First-principles data

When A15 Nb3Pb (Pm-3n) is calculated with rev-vdW-DF2, the conventional cell volume is 152.2 Å³ and the number of atoms in the cell is 8.
We ran DFT-HSE06 on LuBiO2 (R-3m) and found that its conventional cell volume (hexagonal axes, 12 atoms) is 211.3 Å³.
When Zr4TiIn (P4/mmm) is calculated with DFT (LDA), the volume of the unit cell (Z = 1) is 122.1 Å³ and the volume per atom is 20.35 Å³.
We ran r2SCAN+rVV10 on Cs2Hg2ZnPo4 (C222) and found that its unit cell volume (18 atoms) is 703.6 Å³.
We ran PET-OMat-S (machine-learned potential) on Ag2GeS3 (Imm2) and found that its unit cell volume is 274.8 Å³ and its number of formula units Z is 2.
We ran MACE-MPA-0 (machine-learned potential) on RuO2 (P42/mnm) and found that its volume of the conventional unit cell is 65.84 Å³ and its number of formula units Z is 2.
We ran DFT (LDA) on CsRbMgSe2 (P-4m2) and found that its unit cell volume is 164.7 Å³ and its number of atoms in the cell is 5.
When SrCaCo4B4 (F222) is calculated with DFT-PBEsol, the volume of the unit cell is 486.6 Å³ and the number of formula units Z is 4.
We ran PET-OMAD-S (machine-learned potential) on zinc-blende CdTe (F-43m) and found that its unit-cell volume is 274.1 Å³ and its number of atoms in the cell is 8.
We ran MACE-MPA-0 (machine-learned potential) on Zn2Hg2SSe3 (Cm) and found that its cell volume V is 419.3 Å³, its number of formula units Z is 2 and its volume per atom is 26.21 Å³.
When ZrTi2 (P-6m2) is calculated with PET-OMAD-S (machine-learned potential), the unit cell volume is 54.84 Å³, the number of formula units Z is 1 and the volume per atom is 18.28 Å³.
We ran DFT-r2SCAN on LiIn (Pm-3m) and found that its cell volume is 37.84 Å³ and its number of atoms in the cell is 2.